## Rb2GeF6 (space group P4/mmm)
r²SCAN results
r2SCAN-calculated ε_inf: 2.15